DFT results

Y2Pt2Ga [Immm, #71] by r²SCAN => abs. cross section per particle volume (small sphere in water, 400–700 nm) 25 μm²/μm³, abs. cross section per particle volume (small sphere in water, 700–1350 nm) 5.7 μm²/μm³
BaCr2PaO8 [P-1, #2] by r2SCAN+U => mean-field critical temperature 27 K, Weiss temperature θ_W 25 K, magnon energy bandwidth 21 meV
Rb2NaAl3F12 [R-3m, #166] by r²SCAN => energy above the convex hull 7 meV per atom, cohesive energy per atom 4.97 eV atom⁻¹, mass density 3.35 g/cc
Zr3Ti2Cu3 [Immm] by r²SCAN => total magnetic moment per atom 0.06 μB per atom
SrGd2PdO5 [P4/mbm, #127] by r²SCAN => energy above the convex hull 39 meV per atom, cohesive energy per atom 6.00 eV atom⁻¹, mass density 7.85 g/cc
LaZnIn5 [P4/mmm, #123] by r²SCAN => mean Bader atomic volume of lanthanum 23.6 Å^3, mean Bader atomic volume of zinc 17.8 Å^3, mean Bader atomic volume of indium 27.7 Å^3
non-crystalline SiB1.207N1.241 (2.561 g/cm3) by r2SCAN+rVV10 (remark: a learned potential made the glass) => harmonic specific heat at 500 K 1.09 J g⁻¹ K⁻¹, harmonic specific heat at 600 K 1.18 J g⁻¹ K⁻¹
KRbTeSe [P3m1] by WC => formation energy -0.84 eV atom⁻¹
HP-vanadyl diphosphate, absolute temperature 600 K by r2SCAN+U => third-order anharmonic force in classically sampled thermal configurations as a percent of the harmonic force 19, percentage contribution of four-phonon processes to the scattering of heat-carrying phonons 19, tunnelling contribution as a percentage of thermal conductivity 23
MgHgZn2Se4 [P-4m2, #115], (001) in-plane biaxial strain of -3% by WC (remark: without LO-TO splitting) => highest phonon wavenumber at q = 0 (without LO–TO splitting) 349 1/cm
CdInSbTe [R3m] by r2SCAN+rVV10 and r2SCAN => effective e_33 along the optimum direction 0.03 C/m2, maximum longitudinal piezoelectric strain coefficient 0.6 pC/N, max. piezo charge constant d (shear mode) 1.6 pC/N, absolute value of the hydrostatic piezoelectric charge coefficient 0.1 pC/N, maximum longitudinal piezoelectric voltage coefficient 5.3 mV m/N, highest thickness coupling coefficient k_t² 0.0 %
NaMnSb [P4/nmm, #129] by r²SCAN => Na-projected mean phonon frequency 135 1/cm, Mn-projected mean phonon frequency 155 1/cm, Sb-projected mean phonon frequency 107 1/cm
Ru/AlSb(110) Schottky contact by r2SCAN with HSE06 band edges (remark: this method failed a lab check: a barrier's change between two contacts on one III–V crystal; this method failed a lab check: a barrier's change between two nitrides or other such compounds on Si or Ge) => electron barrier height 0.629 eV, hole barrier height 0.942 eV
Nb2MoSe4Te2 [P3m1, #156], -0.5% [1-100] uniaxial strain by r2SCAN+rVV10 => DOS within ~0.2 eV of E_F 0.754 states/eV per atom, strain energy per atom 0.293 meV per atom, axial stress under uniaxial loading (tensile positive) -0.631 GPa
SrCaAu4Sn2 [R-3m, #166] by r²SCAN => ρλ along the worst axis 22.3 ×10⁻¹⁶ Ω m²
Sr3GeTe4 [Pmn2_1, #31] by r2SCAN+rVV10 => computed bandgap 1.84 eV
Ga2MoO6 [P42/mnm] by strained cells' levels (r2SCAN, without spin-orbit coupling) => electron deformation potential 2.8 eV
Tl3PbCl5 [P41] by HSE => computed bandgap 3.93 eV
Pd3S [Cmcm, #63], (010)-plane biaxial strain: +2%, cell clamped out of plane by r²SCAN => DOS within ~0.2 eV of E_F 0.377 states/eV per atom, strain energy per atom 10.22 meV per atom, avg. in-plane stress (+ = tension) 4.861 GPa
Al3Ga2PAs4 [Imm2, #44] by DD-PBE0 => computed direct band gap 2.006 eV
(010)-oriented InGa2As2Sb surface [Cm, #8], d_slab = 8.4 Å by optPBE-vdW => computed direct band gap 0.951 eV
CdBeS2 [I-42d, #122], S self-interstitial by r2SCAN with HSE06 band edges => zero-phonon energy for electron capture at a centre of charge +1 2.78 eV, reorganisation energy λ for electron capture by a centre of charge +1 0.57 eV, avg. phonon energy (e⁻ capture at q = +1) 35 meV, classical barrier for nonradiative electron capture in the +1 charge state 2.14 eV, PL band maximum ħω_max for radiative capture of a CBM electron in charge state +1 2.21 eV, emission FWHM at 300 K for electron capture in charge state +1 0.43 eV
La2Ge2Se [R-3m, #166], 2 GPa by r²SCAN => DOS within ~0.2 eV of E_F 0.340 states/eV per atom
Zr2Ir3Ge [R-3m, #166] by r²SCAN => per-atom electron population of the occupied Zr(4d) states 3.0, centre of gravity of the occupied Zr 4d states with respect to the Fermi energy -2.76 eV, per-atom electron population of the occupied Ir(5d) states 8.0, centre of gravity of the occupied Ir 5d states with respect to the Fermi energy -3.40 eV, per-atom electron population of the occupied Ge(4s) states 1.3, centre of gravity of the occupied Ge 4s states with respect to the Fermi energy -10.27 eV
K2LiAg3V2O8 [P-4, #81], (001) in-plane biaxial strain of +2% by GW (G₀W₀@r2SCAN) => computed bandgap 3.35 eV
AgInGeTe2S2 [C2, #5] by PBEsol+D3 => direction-averaged hole mass m_h (harmonic mean) 0.194 m0, enthalpy of mixing ΔH_mix from the I-4 end members AgInGeS4 and AgInGeTe4 6.327 meV per atom
Na5Nd4Si4O16F [I-4], Nd vacancy by r2SCAN with HSE06 band edges (remark: further charges may be stable) => emission FWHM at 300 K for electron capture in charge state -2 0.78 eV
Ta3GeC2 [P63/mmc] by r²SCAN => tantalum 5d density of states at the Fermi energy per eV per tantalum atom 0.51, germanium 4s density of states at the Fermi energy per eV per germanium atom 0.062, germanium 4p density of states at the Fermi energy per eV per germanium atom 0.25, carbon 2p density of states at the Fermi energy per eV per carbon atom 0.10
Mg2Pd5Cu [Pbam, #55] by r²SCAN => unscreened free-carrier plasma energy ħω_p 4.59 eV, smallest eigenvalue of the unscreened plasma frequency tensor 4.14 eV, localised surface plasmon Q factor (−ε_1/ε_2) for 633 nm light 0.35, solar absorptance α_s (opaque) 36 %, light transmittance τ_v of a 10 nm layer 27 %, bandwidth of hyperbolic dispersion 0.00 eV
MgZn3S2TeSe [Pm] by PET-OMat-S (machine-learned potential) => volume per atom 24.0 Å³/atom
Rb4K2AsBi [P3m1, #156] by MN12-SX => computed bandgap 0.26 eV
Ba2PuPoO6 [C2/m, #12] by r²SCAN => total magnetic moment per atom 0.40 μB per atom